Calculated properties

At the r²SCAN level, FeGaO4 [P21/c] (remark: not the ground state) shows a unit cell volume (12 atoms) of 114.4 Å³ and a volume per atom of 9.530 Å³.

At the r²SCAN level, Ga2 Ge2 Y1 [P$\bar{3}$m1, no. 164] shows a unit cell volume of 105.3 Å³ and a number of atoms in the cell of 5.

At the GGA-PBEsol level, As1 La1 S1 [Pnma, no. 62] shows a unit cell volume (12 atoms) of 275.6 Å³ and a volume per atom of 22.97 Å³.

According to GGA-PBEsol, N4 Nb4 Ta1 V3 Zr4 [I4mm, no. 107] has a unit cell volume of 452.6 Å³ and a number of formula units Z of 2.

At the r2SCAN+rVV10 level, Cu3In3Ga2P2S6 [I-42m] shows a unit cell volume of 1327 Å³ and a number of formula units Z of 4.

At the DFT-LDA level, Mg1 O1 [P6$_{3}$/mmc, no. 194] (remark: doubtful: it relaxed to a cell whose proportions differ from the given one's by over 8%) shows a unit cell volume of 64.32 Å³ and a number of formula units Z of 2.

At the HSE level, Cs2CdGeTe4 [I-42m] shows a unit cell volume of 638.3 Å³ and a number of formula units Z of 2.

According to GGA-PBEsol, La3In4Ga [I4/mcm] has a cell volume V (32 atoms) of 879.2 Å³ and a volume per atom of 27.48 Å³.